Computed values

Crystal, Space group, Method, Calculated E_gap [eV], experiment
rhombohedral GeSi, "R-3m, No. 166", WC, 0.34, "Si0.5Ge0.5 (alloy, amorphous): optical gap = 1.45 eV (film, hydrogenated a-Si,Ge:H, about 50 at.% Ge, glow discharge, Tauc plot)"